We ran r2SCAN on K2NaRuF6 [P21/c] (remark: without LO-TO splitting) and found that its highest optical phonon frequency at Γ is 566 1/cm.